First-principles data

The (10-1) surface of Cd7BeIn16Br32 [C2/m] was studied in DFT-r2SCAN, where its surface energy equals 0.0 J/m².
Within DFT-r2SCAN, Hf3ON3Cl [R-3m] is found to have a magnetic moment of 0.0 μB per atom.
Within BEEF-vdW, the cesium mercury sulfide Cs2Hg6S7 [P42nm, #102] is found to have a formation energy of -0.3 eV per atom.
Ni2SiO5 [C2/m] was studied in DFT-HSE06, where its theoretical band gap equals 1.1 eV.
CaIrO3 (calcium iridate) [P6322, #182] was studied in DFT-r2SCAN, where its permittivity at 633 nm (ε1) equals 3.3 and its permittivity at 633 nm (ε2) equals 0.13.
DyCo(CN)6·4H2O [Cmcm, #63] was studied in DFT-HSE06 (remark: 4f levels left out), where its theoretical least direct gap equals 6.82 eV.
Within HSE06 + spin-orbit coupling, mobile electrons in bismuth phosphide BiP5 [P21/m, #11] is found to have a Seebeck coefficient at 900 K (doping 1e+18 per cm³) of -8 μV/K, a Seebeck coefficient at 900 K (doping 1e+19 per cm³) of -12 μV/K, a Seebeck coefficient at 900 K (doping 1e+20 per cm³) of -47 μV/K and a Seebeck coefficient at 900 K (doping 1e+21 per cm³) of -79 μV/K.
Within DFT-r2SCAN, Ba3BiSc2O9 [P-3m1] is found to have a states at the Fermi level of 0.32 per eV per atom.
the V-Fe compound V2Fe [C2/c, #15] (fixed Mn2Fe cell) was studied in DFT-r2SCAN, where its lowest optical phonon at the zone centre (negative if imaginary) equals 98.88 cm⁻¹.
the nickel copper germanide Ni3Cu2Ge2 [R-3m, #166] was studied in DFT-r2SCAN, where its electrons per atom (filled shells, Ge 4p) equals 3.2 and its band centre from the Fermi level (filled shells, Ge 4p) equals -4.43 eV.
Within r2SCAN0, orthorhombic silicon(IV) selenide is found to have a theoretical least direct gap of 4.11 eV.
Within r2SCAN with hybrid band edges, a-Nb0.8Hf0.2O2.4 on 4H-SiC (remark: a learned potential made the glass) is found to have a hole barrier of 2.25 eV.
the zirconium cobalt germanide ZrCo4Ge6 [I-42m, #121] was studied in DFT-r2SCAN, where its electrons per atom (filled shells, Zr 4d) equals 3.0, its band centre from the Fermi level (filled shells, Zr 4d) equals -3.14 eV, its electrons per atom (filled shells, Co 3d) equals 8.0, its band centre from the Fermi level (filled shells, Co 3d) equals -2.38 eV, its electrons per atom (filled shells, Ge 4s) equals 1.4 and its band centre from the Fermi level (filled shells, Ge 4s) equals -9.38 eV.
Sr(AsF6)F [P-1, #2] was studied in DFT-r2SCAN, where its energy above hull equals 0.0 meV/atom, its cohesive energy equals 4.19 eV/atom and its density equals 3.94 g/cm³.
Within r2SCAN+rVV10, the (001) face of barium lanthanum aluminum telluride BaLaAlTe4 [P21/m, #11] (terminated by Ba over Te) is found to have an outer atoms move out from slab middle (Ba) of -0.35 Å.
Within DFT-r2SCAN, Bi3O5 [P-1] is found to have a nearest neighbours (Bi–O) of 2.05 Å.
Within DFT-HSE06, the scandium zirconium titanium antimonide ScZrTi2Sb2 [I4mm, #107] is found to have a lowest optical phonon at the zone centre (negative if imaginary) of 100.7 cm⁻¹.
AuAsO2 [C2] (at 300 K) was studied in r2SCAN+rVV10, where its median speed (heat carriers along the worst direction) equals 0.97 km/s and its median lifetime (heat carriers along the worst direction) equals 12 ps.
Ag2CuSbSe4 [I-42m, #121] was studied in r2SCAN+rVV10, where its density equals 5.88 g/cm³, its energy above competing phases equals 58 meV/atom, its cohesive energy equals 3.14 eV/atom and its states at Fermi level equals 0.12 per eV per atom.
ordered Mg0.5Cd0.5GeP2 [I-4, #82] was studied in DFT-HSE06, where its theoretical band gap equals 2.2 eV.
Am (americium) [P63/mmc, #194] was studied in DFT-r2SCAN, where its reflectance (450 nm) equals 55 %, its reflectance (550 nm) equals 55 %, its reflectance (633 nm) equals 54 % and its reflectance (650 nm) equals 53 %.
Within r2SCAN+rVV10, K2SeS2 [Cmc21, #36] is found to have an energy above hull of 0.0 meV/atom, a cohesive energy of 3.11 eV/atom and a density of 2.71 g/cm³.
Within DFT-PBEsol, Cr3NbHf2N6 [P3m1] (at 7.5 GPa) is found to have a density of states within about 0.4 eV of the Fermi level of 0.421 states/eV per atom, a spin polarisation near the Fermi level of 17.86 % and a largest spin moment on one atom of 2.302 μB.
W2B (tungsten hemiboride) [I4/mcm, #140] (uniaxial strain ∥ [100]: +3%) was studied in DFT-HSE06, where its lowest optical phonon at the zone centre (negative if imaginary) equals -93.34 cm⁻¹.